According to r²SCAN, WRhPt in I4mm has a real part ε1 of the complex permittivity for 633 nm light of -16 and an imaginary permittivity ε″ at 633 nm of 31.